Computed values

Crystal  Symmetry  Case  Method  DD-RSH-CAM donor transition level below the conduction band minimum [eV]  Defect acceptor level above the VBM (DD-RSH-CAM) [eV]  DD-RSH-CAM energy separation between the deepest defect level and the nearer of the VBM and CBM [eV]
Te6O11Cl2  Cmcm  V_Cl center  the study of a defect in DD-RSH-CAM (with r2SCAN+rVV10's lattice and size correction)  1.31  3.66  1.31